DFT results

WTe3 (Cmcm) by BEEF-vdW -> unit cell volume (Z = 4) 434.6 Å³